AlSi6C6NH (space group #164) by r2SCAN+rVV10 => calculated density 3.04 g cm⁻³, decomposition energy (negative if stable) 48 meV atom⁻¹, cohesive energy 6.18 eV/atom
Fe5O8 (space group #96) by r2SCAN+U => calculated density 4.66 g cm⁻³, decomposition energy (negative if stable) 73 meV atom⁻¹
KV4S8 (space group #187) by DFT (r2SCAN) => calculated density 2.81 g cm⁻³, decomposition energy (negative if stable) -1 meV atom⁻¹, cohesive energy 4.50 eV/atom
Au2MoCO6 (space group #2) by r2SCAN+rVV10 => calculated density 6.66 g cm⁻³, decomposition energy (negative if stable) 75 meV atom⁻¹, cohesive energy 5.05 eV/atom, total DOS at the Fermi energy 0.10 per eV per atom
a-W0.8Cu0.15P0.05 by DFT (r2SCAN) (remark: a learned potential made the glass) => mass density (ρ) 16.9 g cm⁻³
AlTiTaN4 (space group #91) by DFT (r2SCAN) => calculated density 6.76 g cm⁻³, decomposition energy (negative if stable) 100 meV atom⁻¹, cohesive energy 6.48 eV/atom
BaBiSe3 (space group #19) by r2SCAN+rVV10 => calculated density 6.40 g cm⁻³, decomposition energy (negative if stable) -5 meV atom⁻¹, cohesive energy 3.80 eV/atom
RuNb2O6 (space group Pbcn) by DFT (r2SCAN) => calculated density 6.28 g cm⁻³, decomposition energy (negative if stable) 6 meV atom⁻¹, cohesive energy 6.46 eV/atom
melt-quenched amorphous Ti0.53Ga0.3Si0.17O1.85 by r2SCAN+rVV10 (remark: a learned potential made the glass) => mass density (ρ) 3.86 g cm⁻³
PbCu2O4 (space group #128) by r2SCAN+U => calculated density 6.68 g cm⁻³, decomposition energy (negative if stable) 199 meV atom⁻¹
Tb2MgNi9Cu3B3 (space group #166) by DFT (r2SCAN) => calculated density 8.33 g cm⁻³, decomposition energy (negative if stable) -24 meV atom⁻¹, total DOS at the Fermi energy 0.38 per eV per atom
Cu2HgGeSeS3 (space group #8) by r2SCAN+rVV10 => calculated density 5.86 g cm⁻³, decomposition energy (negative if stable) 26 meV atom⁻¹, cohesive energy 3.47 eV/atom
KNb2O4 (space group Pmmn) by DFT (r2SCAN) => calculated density 4.71 g cm⁻³, decomposition energy (negative if stable) 33 meV atom⁻¹, cohesive energy 6.17 eV/atom, total DOS at the Fermi energy 0.31 per eV per atom
Sr7Ag3 (space group #186) by DFT (r2SCAN) => calculated density 3.82 g cm⁻³, cohesive energy 2.29 eV/atom
La2SbSe (space group R-3m) by DFT (r2SCAN) => calculated density 6.23 g cm⁻³, decomposition energy (negative if stable) 3 meV atom⁻¹, total DOS at the Fermi energy 0.43 per eV per atom
CsCP (space group R3m) by DFT (r2SCAN) => calculated density 2.340 g cm⁻³, mean NN distance 2.146 angstrom, a 5.247 angstrom, unit-cell parameter c 15.70 angstrom, ⟨dNN⟩ (Cs site, 3-fold coordination) 3.264 angstrom
Mg4AuGa (space group I422) by DFT (r2SCAN) => calculated density 5.037 g cm⁻³, mean NN distance 2.791 angstrom, a 6.640 angstrom, unit-cell parameter c 5.442 angstrom, ⟨dNN⟩ (Au site, 10-fold coordination) 2.805 angstrom
GeC (space group #136) by DFT (r2SCAN) => calculated density 5.611 g cm⁻³, mean NN distance 1.953 angstrom, a 5.575 angstrom, unit-cell parameter c 3.224 angstrom, ⟨dNN⟩ (Ge site, 4-fold coordination) 1.980 angstrom
NiBSb2 (space group #63) by r2SCAN+rVV10 => calculated density 7.21 g cm⁻³, decomposition energy (negative if stable) 359 meV atom⁻¹, cohesive energy 4.00 eV/atom, total DOS at the Fermi energy 0.61 per eV per atom
Bi4GeTe7 (space group #164) by optB86b-vdW => calculated density 7.49 g cm⁻³, decomposition energy (negative if stable) 1 meV atom⁻¹; vs measured: density = 7.638 g/cm³ (trigonal, calculated from lattice parameters)
Y2Ag7O2Br7Cl2 (space group #139) by DFT (r2SCAN) => calculated density 5.92 g cm⁻³, decomposition energy (negative if stable) 31 meV atom⁻¹, cohesive energy 3.62 eV/atom
BaSr8 (space group I4/mmm) by DFT (r2SCAN) => calculated density 2.65 g cm⁻³
D022 HfGa3 (space group #139) by DFT (r2SCAN) => calculated density 9.59 g cm⁻³, decomposition energy (negative if stable) -37 meV atom⁻¹, cohesive energy 4.13 eV/atom, total DOS at the Fermi energy 0.24 per eV per atom
amorphous P14Se86 by r2SCAN+rVV10 (remark: a learned potential made the glass) => mass density (ρ) 4.035 g cm⁻³, tensile modulus 13.375 GPa, mean coordination 2.143, bond length averaged over all bonds 2.325 angstrom, formation energy per atom 0.068 eV/atom